{"formula": "monoclinic Li₆Ni₂CuN₃", "sg": "No. 12", "xc": "DFT (r2SCAN)", "modulus of elasticity in shear [GPa]": 46, "elastic modulus [GPa]": 117}
{"formula": "cubic Ni₆Ga₂B", "sg": "No. 225", "xc": "DFT (r2SCAN)", "modulus of elasticity in shear [GPa]": 58.1, "elastic modulus [GPa]": 159, "transverse contraction ratio": 0.37, "D_calc [g/cm3]": 8.64, "inverse volume compressibility [GPa]": 202, "universal anisotropy factor AU": 0.00}